Computed values

| crystal | space group | case | theory | remark | result |
|---|---|---|---|---|---|
| MnAl2Si | P63/mmc | - | r2SCAN meta-GGA | - | largest spin moment within a sphere 0.80 μB |
| Rh2GeSb | Pmn21 | - | r2SCAN meta-GGA | - | mean Bader basin volume (Rh) 17.2 Å³; mean Bader basin volume (Ge) 14.9 Å³; mean Bader basin volume (Sb) 18.4 Å³ |
| LaAuSe2 | Pnnm | -1.5% isotropic strain within the (010) plane | optB88-vdW | - | energy relative to the unstrained cell 1.298 meV/atom; mean in-plane stress, positive in tension -0.474 GPa |
| EuSn | Cmcm | - | r2SCAN meta-GGA | - | shear modulus 24.8 GPa; Young's modulus 61.6 GPa; Poisson ratio 0.24; density 6.97 g/cm³; hydrostatic bulk modulus 40.0 GPa; universal anisotropy index 0.80 |
| AgCrTeF2 | P4/mmm | spins up-up-down | DFT-LDA | - | net magnetic moment 0.2 μB per atom |
| HfO2 | Pca21 | Al on Hf's site next to La on Hf's site | HSE06 hybrid DFT | - | binding energy (positive if they attract) (Fermi level at mid-gap) 0.20 eV; binding energy (positive if they attract) (Fermi level at the conduction band's bottom) 0.20 eV |
| Y7In3C2 | Cmmm | - | r2SCAN meta-GGA | - | states at the Fermi level 0.60 per eV per atom |
| Ti3Te | I-4 | - | r2SCAN meta-GGA | metallic, and in good metals electrons carry most of the heat | bulk over shear modulus 2.78; longitudinal sound speed 5.31 km/s; transverse sound speed 2.62 km/s; mean sound speed 2.94 km/s; Debye temperature 331 K; minimum lattice thermal conductivity 0.84 W/(m K) |
| ordered MgSe0.5Te0.5 | P3m1 | at 6 GPa | r2SCAN meta-GGA | - | lowest optical phonon at the zone centre (negative if imaginary) 39.57 cm⁻¹ |
| interface between Tl(0001) and cuprite-structured Cu2O(111) | - | - | r2SCAN+rVV10 | this method failed its lab check | work of separation 1.15 J/m²; work of adhesion (at most twice the metal's surface energy) 0.94 J/m²; contact angle 0 degrees |
| MoPt3NiSi7 | Pmm2 | - | optPBE-vdW | - | formation energy -0.2 eV per atom |
| ordered ScSe0.5S0.5 | R3m | - | PET-OMat-S (machine-learned potential) | - | shear modulus (Hill average) 53.65 GPa; Young's modulus (Hill average) 133.9 GPa; elastic constant C11 146.6 GPa; elastic constant C12 48.01 GPa; elastic constant C13 60.25 GPa; elastic constant C33 169.7 GPa |